Calculations on HgLi3 in No. 225 with PBEsol + spin-orbit coupling yield a superconducting temperature at other mu star (0.10) of 2.8 K and a superconducting temperature at other mu star (0.16) of 1.4 K.